Computed values

Within r²SCAN+SOC, tetragonal AgFeRh4Al2 (space group P4/mmm, No. 123) is found to have a density of states within about 0.2 eV of the Fermi level of 0.405 states/eV per atom, a largest spin moment on one atom of 3.394 μB and a largest orbital moment on one atom, in size of 0.051 μB.

Within AM05, CdHg4S2Se3 (space group Imm2) is found to have a volume of 27.8 Å³ per atom.

A (110)-oriented surface of orthorhombic EuNbO3 (space group Imma, No. 74) (Nb-terminated, with O beneath and, on the other side, O-terminated, with EuO beneath) was studied in DFT-r2SCAN, where its mean surface energy equals 1.36 J/m² and its mean tensile surface stress averaged over directions equals 1.1 N/m.

orthorhombic CsBaVS4 (space group Pnma, No. 62) was studied in r²SCAN+rVV10, where its mean on site force constant (Cs) equals 29 N/m, its mean on site force constant (Ba) equals 65 N/m, its mean on site force constant (V) equals 419 N/m and its mean on site force constant (S) equals 125 N/m.

triclinic CoTa3(PO4)6 (space group P1, No. 1) was studied in r²SCAN+U shifted to the HSE06 gap, where its refractive index at 589 nm (at 50° from c) equals 1.76, its refractive index at 589 nm (at 43° from b) equals 1.77 and its refractive index at 589 nm (at 30° from a) equals 1.80.

monoclinic Ag2In2TeS3 (space group C2, No. 5) was studied in r²SCAN+rVV10, where its energy above hull equals 43 meV/atom, its cohesive energy equals 3.40 eV/atom, its density equals 5.29 g/cm³ and its formation energy with spin-orbit coupling equals -0.477 eV/atom.

Within DFT-r2SCAN, orthorhombic Ba3Cu4As4 (space group Immm, No. 71) is found to have a magnetic moment of 0.00 μB per atom.

tetragonal UH4I5 (space group I4, No. 79) was studied in r²SCAN+rVV10, where its band centre from the valence band top (filled shells, I 5p) equals -1.51 eV.